First-principles data

## ZnSb₂F₈ [#12]
r²SCAN+rVV10 results
remark: elastically unstable
single-crystal elastic constant C46: 12.1 GPa

## C₁₈H₁₂N₆NiS₄ [#2]
r²SCAN+rVV10 results
mean net atomic charge of Ni from Bader analysis: 0.54 e
mean net atomic charge of C from Bader analysis: 0.31 e
mean net atomic charge of N from Bader analysis: -1.31 e
mean net atomic charge of H from Bader analysis: 0.20 e
mean net atomic charge of S from Bader analysis: -0.13 e

## Ba₄Y₂Cu₆O₁₃ [#69]
r²SCAN results
shear modulus of elasticity: 51.8 GPa
E-modulus: 134 GPa
ν: 0.29
ρ: 6.21 g/cm^3
incompressibility K: 101 GPa
universal anisotropy: 1.0

## TlInCr₂O₈ [#164]
r²SCAN results
electric field gradient (EFG) Vzz at thallium nuclei: -10.3 ×10²¹ V/m²
asymmetry parameter η of the Tl EFG tensor: 0.00
electric field gradient (EFG) Vzz at indium nuclei: -2.72 ×10²¹ V/m²
asymmetry parameter η of the In EFG tensor: 0.00
magnitude of the In quadrupole coupling constant: 50.7 MHz
position of the highest-frequency peak in the indium NQR spectrum: 8.46 MHz

## Co₃Rh₂ [#71]
r²SCAN results
NN Co–Co separation: 2.54 Å
distance between the nearest cobalt and rhodium atoms: 2.55 Å

## CuBSeS [Cc]
Boltzmann equation in the hybrid HSE06 results
wave-like tunneling fraction of κL at room temperature from the Boltzmann transport equation with HSE06: 1.84 %
max/min LTC anisotropy at room temperature (DFT-HSE06 + BTE): 1.24
smallest principal value of the lattice thermal conductivity tensor at room temperature (HSE06): 6.41 W/m-K
HSE06 mean relative line width of the phonon modes at room temperature from the Peierls-Boltzmann equation: 1.78 %
HSE06-BTE ⟨κl⟩ at room temperature: 7.17 W/m-K

## Ba₈Sr [#63]
r²SCAN results
energy above hull (E_hull): 0.0 meV/atom
E_coh: 2.08 eV per atom
ρ: 3.32 g/cm^3

## Rb2CaCeO4 [P2/m]
HSE06 results
computed band gap: 4.1 eV

## Ni₂GaTe₃ [#164]
r²SCAN+rVV10 results
R(450 nm): 52 %
R(550 nm): 60 %
R(633 nm): 64 %
R(650 nm): 64 %

## awaruite (FeNi₃)
rVV10 results
modulus of elasticity in shear (isotropic): 94.2 GPa
Young's modulus (isotropic average): 243 GPa
aggregate Poisson's ratio: 0.292
c11: 274 GPa
c12: 156 GPa
c13: 156 GPa
experiment: C11 = 246 GPa (298 K), C12 = 148 GPa (298 K)

## MgF₂(110) [P4₂/mnm] on an AlN(10-10) [P6₃mc] substrate
r²SCAN+rVV10 results
interface separation energy: 1.59 J m-2
d_min (film–substrate): 1.79 Å
dipole potential step across the interface: 0.248 eV

## Ag₂InBS₄ [#82]
PBEsol results
mh* (harmonic average over directions): 0.708 m0
G_VRH: 19.87 GPa
VRH Young's modulus: 55.00 GPa
c11: 100.8 GPa
c12: 68.76 GPa

## RbPaSeS₂ [#123]
r²SCAN+rVV10 results
mean atoms-in-molecules (AIM) basin volume for Rb: 28.9 Å3
mean atoms-in-molecules (AIM) basin volume for Pa: 18.9 Å3
mean atoms-in-molecules (AIM) basin volume for Se: 36.9 Å3
mean atoms-in-molecules (AIM) basin volume for S: 32.8 Å3

## Dy2Al2TeSe5 [Amm2]
r²SCAN+D4 results
remark: without LO-TO splitting
top zone-centre optical mode: 359 cm⁻¹

## Ag₃Mg₂SbO₆ [#151]
r²SCAN results
electron effective mass for density of states calculations: 0.48 m0
effective density of states in the conduction band at room temperature: 8.2e+18 per cm³
E_CB2 − E_CB1: 0.62 eV
mh: 1.9 m0
hole DOS mass mdh: 11 m0
300 K effective density of valence-band states NV: 9.6e+20 per cm³

## RbCuFeBr₅ [#1]
r²SCAN+U+rVV10 results
net magnetic moment μ: 0.0 μ_B/atom